RhPd3As2 in Ibam
functional: r²SCAN
rhodium 4d occupation number per atom: 8.2
centroid of the occupied Rh 4d PDOS (E_F = 0): -3.51 eV
palladium 4d occupation number per atom: 9.2
centroid of the occupied Pd 4d PDOS (E_F = 0): -3.42 eV
arsenic 4s occupation number per atom: 1.6
centroid of the occupied As 4s PDOS (E_F = 0): -12.47 eV

HfAu9 in C2/m
functional: r²SCAN
average volume of hafnium atoms by Bader partitioning: 12.5 Å^3
average volume of gold atoms by Bader partitioning: 18.3 Å^3

langasite-type barium tantalum gallium silicate
functional: r²SCAN
rms vibrational amplitude of silicon in the c direction at 298 K: 0.070 Å
rms displacement of Si perpendicular to c at 298 K: 0.072 Å
rms vibrational amplitude of oxygen in the c direction at 298 K: 0.091 Å
rms displacement of O perpendicular to c at 298 K: 0.099 Å

Cu9 Na1 in P4/nmm
functional: r²SCAN
G: 24 GPa
E: 61 GPa

NbVAu8Ag2 in P4/mmm
functional: PET-OMat-S (machine-learned potential)
c44: 36.58 GPa
Poisson's ratio ν_H in the Hill approximation: 0.397
longitudinal sound velocity v_l (polycrystalline): 3.236 km s⁻¹
aggregate shear-wave velocity V_S: 1.339 km s⁻¹
θ_D from the mean sound velocity: 173.7 K

As4 La8 P1 Se3 in R-3m
functional: r²SCAN+rVV10
enthalpy of formation: -2.05 eV/atom

tetragonal spinel cupric chromite
functional: r²SCAN
shortest Cu–O distance: 1.96 Å
shortest Cr–O distance: 1.98 Å

Ag1 Au1 Ca1 in Pnma
functional: r²SCAN
average volume of calcium atoms by Bader partitioning: 14.1 Å^3
average volume of silver atoms by Bader partitioning: 23.1 Å^3
average volume of gold atoms by Bader partitioning: 29.9 Å^3

Br2 F4 Tc1 Tl2 in C2/m
functional: r²SCAN+rVV10
thallium 6s occupation number per atom: 1.9
VBM-referenced center of mass of the occupied Tl 6s partial DOS: -3.12 eV
thallium 6p occupation number per atom: 0.5
VBM-referenced center of mass of the occupied Tl 6p partial DOS: -3.23 eV
technetium 4d occupation number per atom: 4.8
VBM-referenced center of mass of the occupied Tc 4d partial DOS: -3.18 eV

zircon (ZrSiO4), V_Si-F_O associate
functional: HSE
remark: F_O–v_Si can rearrange into a lower defect; the host may rearrange around F_O(-1); v_Si can rearrange into a lower defect
binding energy E_b (positive = bound) for Fermi level at the host's own trapped electron's level: 1.37 eV

In3Al2AsSb4 in R3m
functional: LDA
lowest ω_opt(Γ) (< 0 if imaginary): 28.64 cm^-1

C6H7N3O in C2/c
functional: r²SCAN+rVV10
effective mass of conduction electrons along a direction inclined 6° to the reciprocal lattice vector a*: 5.0 m0
electron effective mass in a direction tilted 6 degrees from the c axis: 10 m0
m_e*[010]: 13 m0

mercury(I) nitrite (HgNO2) in P21/c, temperature: 300, doping: 20
functional: a constant relaxation time in r²SCAN with spin-orbit coupling
n-type Seebeck coefficient S (CRTA, n = 10²⁰ cm⁻³, T = 300 K): -236 uV/K
p-type Seebeck coefficient S (CRTA, p = 10²⁰ cm⁻³, T = 300 K): 179 uV/K

Ga4 Mg4 Sr1 in P42/nmc
functional: r²SCAN
hyperbolic bandwidth: 0.00 eV
average interband ε₂ between 800 and 2500 nm: 43

Au1 Ir1 Sn2 in P-3m1
functional: r²SCAN
Ir 5d projected DOS at the Fermi level (states/eV per Ir atom): 0.42
Au 5d projected DOS at the Fermi level (states/eV per Au atom): 0.10
Sn 5s projected DOS at the Fermi level (states/eV per Sn atom): 0.058
Sn 5p projected DOS at the Fermi level (states/eV per Sn atom): 0.39

In1 Si6 in P-3m1
functional: r²SCAN
enthalpy of formation: 0.01 eV/atom